{"formula": "YAg2GaAl", "sg": "P4/nmm", "xc": "r²SCAN", "cell volume V [Å³]": 196.6, "number of atoms in the cell": 10}
{"formula": "CoSi2Bi", "sg": "P-3", "xc": "r2SCAN+rVV10", "cell volume [Å³]": 1492, "number of formula units Z": 20}
{"formula": "Pt2CoAl", "sg": "P4/mmm", "xc": "HSE", "cell volume V (4 atoms) [Å³]": 55.97}
{"formula": "HfWOs", "sg": "P4mm", "xc": "r²SCAN", "unit cell volume [Å³]": 100.3, "number of formula units Z": 2}
{"formula": "Zr5Bi", "sg": "Cmmm", "xc": "r²SCAN", "volume of the unit cell (Z = 2) [Å³]": 279.9}
{"formula": "Ba2AmTaO6", "sg": "R-3", "xc": "r²SCAN", "unit cell volume (hexagonal axes, Z = 3) [Å³]": 470.7}
{"formula": "ZnGa2HfN4", "sg": "I-42m", "xc": "r²SCAN", "unit-cell volume [Å³]": 197.8, "number of formula units Z": 2}
{"formula": "BaCdS2", "sg": "R-3m", "xc": "PET-OMat-S (machine-learned potential)", "conventional cell volume (hexagonal axes, 12 atoms) [Å³]": 479.0, "volume per atom [Å³]": 39.91}
{"formula": "KMnPuCl6", "sg": "P-31c", "xc": "r2SCAN+U", "cell volume (Z = 2) [Å³]": 552.8}
{"formula": "Na3LiAgCl3Br2", "sg": "Imm2", "xc": "PET-MAD-S 1.6 (machine-learned potential)", "unit cell volume (20 atoms) [Å³]": 450.0, "volume per atom [Å³]": 22.50}
{"formula": "Na2CaAsF", "sg": "P4/mmm", "xc": "r²SCAN", "volume of the unit cell (Z = 1) [Å³]": 94.80}
{"formula": "CuAu-ordered InGaP2", "sg": "P-4m2", "xc": "PET-OMat-S (machine-learned potential)", "volume of the unit cell [Å³]": 94.22, "number of formula units Z": 1, "volume per atom [Å³]": 23.56}